DFT results

monoclinic Cu2ZnGeSeS3 (space group Cm, no. 8) / HSE06 hybrid DFT / conventional cell volume (Z = 2): 314.4 Å³ / volume per atom: 19.65 Å³